Calculated properties

Crystal, Symmetry, System, Method, Result
Sn3Ge5, Amm2, -, TPSS, theoretical energy gap 0.00 eV
lanthanum silver gallium sulfide La2AgGaS5, Cmc21, -, hybrid DFT (HSE06), theoretical energy gap 2.14 eV
Mg3HgSe4, P-43m, Mg vacancy, hybrid DFT (HSE06), (3+/4+) thermodynamic transition level above the valence band edge 0.13 eV; (3+/4+) thermodynamic transition level below the conduction band edge 2.20 eV; (2+/3+) thermodynamic transition level above the valence band edge 0.15 eV; (2+/3+) thermodynamic transition level below the conduction band edge 2.18 eV; (0/2+) thermodynamic transition level above the valence band edge 0.72 eV; (0/2+) thermodynamic transition level below the conduction band edge 1.61 eV
indium antimonide-IV, Cmcm, "iridium-for-indium substitution (Ir_In) (site 1 of 2), 1 of 12 replaced", DFT (r2SCAN), D(E) averaged from about 0.4 eV below to about 0.4 eV above EF 0.392 states/eV per atom
schmitterite (uranyl tellurite), -, -, r2SCAN + spin-orbit coupling, valence-band spin splitting 0.00 meV; valence-band linear Rashba/Dresselhaus spin-splitting coefficient 0.00 eV Å; spin splitting of the conduction band 0.00 meV; spin-splitting coefficient α for conduction electrons 0.00 eV Å
HfNb4O8, Cmce, -, r2SCANh, theoretical energy gap 1.49 eV
MnCu7 intermetallic, Fm-3m, "(110) face, outermost layer half a plane of Cu, subsurface MnCu3", DFT (r2SCAN), outward shift δz of outer Cu atoms with respect to mid-slab -0.21 Å
Cu3N, Pm-3m, "S on N's site, in equilibrium with the phases into which the crystal would decompose", r2SCAN with HSE06 band edges, "defect formation energy ΔHD,q (q = -1, EF = EV) 1.53 eV"
TaW5, Cmmm, at 1.5 GPa, CHGNet 0.3.0 (machine-learned potential), lowest optical phonon frequency at Γ (imaginary shown as negative) 58.98 cm⁻¹
Sc8Rh intermetallic, I4/mmm, -, DFT (r2SCAN), Im ε_inter at ħω = 0.5 eV 63; Im ε_inter at ħω = 0.75 eV 42; Im ε_inter at ħω = 1 eV 33; Im ε_inter at ħω = 1.25 eV 28; Im ε_inter at ħω = 1.5 eV 22; Im ε_inter at ħω = 2 eV 13
Tc(HF2)F4, P-1, -, hybrid DFT (HSE06), theoretical energy gap 2.51 eV
C11H12N4O8Zn2, P-1, -, r2SCAN+rVV10, Pugh's ratio B/G 2.88; longitudinal sound velocity 4.03 km/s; shear-wave speed cs 1.96 km/s; mean acoustic wave velocity 2.21 km/s; θD 312 K; κ_min 1.0 W/(m·K)
chromium(II) bromide, C2/m, -, hybrid DFT (HSE06), ε∞ 3.76; RI 1.94; Δn 0.245; sub-bandgap reflectance 0.102; electronic polarizability 9.16 Å³ per formula unit
strontium copper antimonide SrCuSb, I41md, -, r2SCAN+rVV10, ρλ product along the least favorable axis 475 ×10⁻¹⁶ Ω m²
ThIBr, P3m1, -, r2SCAN+rVV10, asymmetry parameter η of the Br EFG tensor 0.00
KNiH9C2O10, P-1, -, r2SCAN+U, electron DOS mass mde 9.5 m₀; effective density of states in the conduction band at 300 K 7.4e+20 cm^-3; CB1–CB2 separation within the CBM spin channel 0.01 eV; separation between Ec↑ and Ec↓ 0.71 eV; hole effective mass 2.8 m₀; density of states effective mass of holes 2.1 m₀